First-principles data

r²SCAN run on Zr₂TaC₂ (No. 15) finished: Cv(50 K) = 16.0 J/(mol K), Cv(100 K) = 46.0 J/(mol K), Cv(200 K) = 79.5 J/(mol K), Cv(298 K) = 97.5 J/(mol K), Cv(600 K) = 116.5 J/(mol K), Cv(1000 K) = 121.5 J/(mol K)
r²SCAN run on Co₃Si (No. 194) finished: E_hull = 96 meV/atom, cohesion energy = 4.86 eV atom⁻¹, D(EF) = 0.57 per eV per atom, Sommerfeld constant without mass enhancement = 5.36 mJ/(mol K²), calculated density = 8.03 g/cc
r²SCAN run on La2NiAg2 (C2/m) finished: E_hull = 37 meV/atom, cohesion energy = 3.91 eV atom⁻¹, D(EF) = 0.57 per eV per atom, Sommerfeld constant without mass enhancement = 6.75 mJ/(mol K²), calculated density = 7.41 g/cc
PBEsol+DMFT run on Pt₃MoSe₂Te₆ (No. 156) finished: Sommerfeld coefficient = 11.14 mJ/(mol K²)
r²SCAN run on Ag3Sn with In on 1 of 6 Sn sites finished: excess volume relative to the pure elements = -5.37 %, formation energy = -0.0205 eV/atom, reaction energy for formation from competing phases = -0.0019 eV/atom
PBEsol+DMFT run on Ni₅CdP (No. 123) finished: Sommerfeld coefficient = 12.894 mJ/(mol K²)
r²SCAN run on Hf₅Ga₂Sb (No. 140) finished: E_hull = 36 meV/atom, cohesion energy = 5.53 eV atom⁻¹, D(EF) = 0.86 per eV per atom, Sommerfeld constant without mass enhancement = 16.24 mJ/(mol K²), calculated density = 12 g/cc, formation energy E_f calculated with spin–orbit coupling (SOC) = -0.526 eV atom⁻¹
r2SCAN+U run on BaCo3O6 (C2/m) finished: Cv(50 K) = 23 J/(mol K), Cv(100 K) = 54 J/(mol K), Cv(200 K) = 127 J/(mol K), Cv(298 K) = 176 J/(mol K), Cv(600 K) = 227 J/(mol K), Cv(1000 K) = 241 J/(mol K)